Compound  Symmetry  Case  Theory  Calculated energy of the lowest optically active exciton (with Eg from G0W0) [eV]
K3VO4  #217  gap: G0W0  the Bethe-Salpeter equation (on r2SCAN's bands, from G0W0's gap)  4.35
Cs3AlGe2O7  C2/c  -  the Bethe-Salpeter equation (on r2SCAN's bands, from G0W0's gap)  5.71
BaAl4O7  P-31c  gap: G0W0  the Bethe-Salpeter equation (on r2SCAN's bands, from G0W0's gap)  7.09
LiBePO4  I-4  gap: G0W0  the Bethe-Salpeter equation (on r2SCAN's bands, from G0W0's gap)  9.53